First-principles data

Calculations on SrZn₂Sb₂ in P3̄m1, no. 164 with MACE-MPA-0 (machine-learned potential) yield a unit-cell volume of 139.7 Å³ and a number of formula units Z of 1. With MS2, we obtain for TiZrMo4 in F-43m a cell volume V of 417.8 Å³ and a number of formula units Z of 4. Calculations on GaAl2SbP2 in P3m1 with PET-OMat-S+D3(BJ) (machine-learned potential) yield a cell volume of 137.4 Å³ and a number of formula units Z of 1. Calculations on Hf₅ScRu₄Ga₂ in I4/mmm, no. 139 with GGA-PBEsol yield a cell volume (Z = 2) of 405.1 Å³ and a volume per atom of 16.88 Å³. With r2SCAN meta-GGA, we obtain for Mn₃Al₅ in I4̄2d, no. 122 a unit-cell volume of 453.8 Å³ and a number of atoms in the cell of 32. With r2SCAN+D3(BJ), we obtain for LaYO₄ in Cm, no. 8 a cell volume V (Z = 2) of 168.2 Å³. Calculations on LuIBr in P21/m with vdW-DF-C09 yield a cell volume V of 178.9 Å³ and a number of formula units Z of 2. With r2SCAN meta-GGA, we obtain for Cu₂AgSn in Fm3̄m, no. 225 (remark: doubtful) a cell volume (16 atoms) of 250.6 Å³ and a volume per atom of 15.66 Å³. Calculations on La₆BiO₁₂ in R3̄, no. 148 with r2SCAN meta-GGA yield a unit-cell volume (hexagonal axes) of 944.4 Å³ and a number of formula units Z of 3. With GGA-PBE, we obtain for SrRu₂O₆ in P3̄1m, no. 162 a unit cell volume of 126.6 Å³ and a number of formula units Z of 1. Calculations on C₁₄H₁₈Cl₂N₂PdS₂ in P2₁/c, no. 14 with r2SCAN+rVV10 yield a unit-cell volume (Z = 2) of 826.8 Å³. Calculations on Al₅InP₅As in R3, no. 146 with GFN1-xTB (tight binding) yield a unit cell volume (hexagonal axes, 36 atoms) of 799.8 Å³ and a volume per atom of 22.22 Å³. Calculations on W₂IrCo in I4/mmm, no. 139 with DFT-LDA yield a unit cell volume (Z = 2) of 109.0 Å³. Calculations on rhombohedral perovskite rubidium germanium tribromide with GGA-PBE yield a cell volume (hexagonal axes, 15 atoms) of 567.3 Å³ and a volume per atom of 37.82 Å³. Calculations on Mg₆In₂N in Fm3̄m, no. 225 with PET-OMAD-S (machine-learned potential) yield a volume of the unit cell of 686.9 Å³, a number of formula units Z of 4 and a volume per atom of 19.08 Å³. Calculations on Ca2TiPt7As3 in I-4m2 with r2SCAN meta-GGA yield a unit cell volume of 469.6 Å³, a number of formula units Z of 2 and a volume per atom of 18.06 Å³.